DFT results

[MACE-MPA-0 (machine-learned potential)] tetragonal RuFeCoGa (space group #131): unit cell volume (8 atoms) = 102.8 Å³
[PBE] trigonal Ga₃P₂As (space group #156): unit cell volume = 130.6 Å³, number of atoms in the cell = 6, volume per atom = 21.77 Å³
[PBEsol] monoclinic Sc₂GaAl₃N₆ (space group #8): unit cell volume (24 atoms) = 228.8 Å³
[PET-OMAD-S (machine-learned potential)] orthorhombic Sc₃InYN₅ (space group #44): unit cell volume (Z = 2) = 241.3 Å³
[PBEsol] rhombohedral In₆GaSb₇ (space group #146): unit cell volume (hexagonal axes) = 1416 Å³, number of formula units Z = 3, volume per atom = 33.71 Å³
[r2SCAN] monoclinic tin dioxide (space group #9): unit cell volume = 537.3 Å³, number of formula units Z = 8
[PBEsol] monoclinic Ga₆P₄SbAs (space group #8): unit cell volume = 521.8 Å³, number of formula units Z = 2
[r2SCAN+rVV10] Ca3Cd2O5 (space group R-3m): unit cell volume (hexagonal axes) = 398.1 Å³, number of formula units Z = 3
[vdW-DF3-opt2] pyrite-type PtSb2 (space group Pa-3): unit cell volume = 277.2 Å³, number of atoms in the cell = 12
[PBEsol] BeCu2GeTe4 (space group I-4): unit cell volume = 402.0 Å³, number of atoms in the cell = 16, volume per atom = 25.13 Å³
[PET-OMAD-S (machine-learned potential)] orthorhombic MoTa₂W₃ (space group #35): unit cell volume = 194.8 Å³, number of formula units Z = 2
[MACE-MPA-0 (machine-learned potential)] rhombohedral ordered AlP₀.₅As₀.₅ (space group #160): unit cell volume (hexagonal axes) = 263.2 Å³, number of atoms in the cell = 12
[HSE06] orthorhombic Sc₈AsP₅Se₂ (space group #71): unit cell volume (32 atoms) = 614.1 Å³, volume per atom = 19.19 Å³
[r2SCAN] orthorhombic SrYPt (space group #62): unit cell volume (12 atoms) = 341.0 Å³
[GFN1-xTB (tight binding)] tetragonal InGa₂Al₂As₅ (space group #119): unit cell volume = 467.9 Å³, number of formula units Z = 2, volume per atom = 23.40 Å³
[r2SCAN+rVV10] orthorhombic Bi₃Sb (space group #25): unit cell volume (Z = 1) = 137.2 Å³